DFT results

Crystal  Symmetry  Method  Result
Li7Lu8AuO16  Pm, monoclinic  HSE06 hybrid DFT  unit-cell volume (32 atoms) 386.9 Å³
YFe2Si2  I4/mmm  PET-OMat-S (machine-learned potential)  unit-cell volume (10 atoms) 149.0 Å³; volume per atom 14.90 Å³